At the r2SCAN level, AuHf2Nb2 [I4/mmm] shows a mean Bader charge (Hf) of 1.08 e, a mean Bader charge (Nb) of -0.26 e and a mean Bader charge (Au) of -1.65 e. According to r2SCAN, InPd4Se8 [F-43m] has a mean Bader charge (Pd) of 0.32 e, a mean Bader charge (In) of 1.04 e and a mean Bader charge (Se) of -0.29 e. At the r2SCAN level, Y3Ni4Zn4 [Immm] shows a mean Bader charge (Y) of 1.64 e, a mean Bader charge (Ni) of -0.96 e and a mean Bader charge (Zn) of -0.27 e. At the r2SCAN level, CoLaSc3 [Pm-3m] shows a mean Bader charge (La) of 0.49 e, a mean Bader charge (Sc) of 1.07 e and a mean Bader charge (Co) of -3.69 e.